Calculated properties

When tetragonal Nb14FeIr (space group P4/mmm) is calculated with DFT-r2SCAN, the ΔE_hull is 29 meV/atom, the energy of cohesion is 6.47 eV atom⁻¹, the density of states at the Fermi energy is 0.82 per eV per atom, the bare electronic specific heat coefficient γ is 30.7 mJ/(mol K²), the ρ is 9.32 g/cm3 and the energy of formation including the spin-orbit interaction is -0.103 eV atom⁻¹.